{"formula": "ZrGeO3", "sg": "No. 148", "xc": "r2SCAN+U+rVV10", "largest eigenvalue of κ_lat (r2SCAN+U, phonon BTE, T = 300 K) [W m-1 K-1]": 8.44}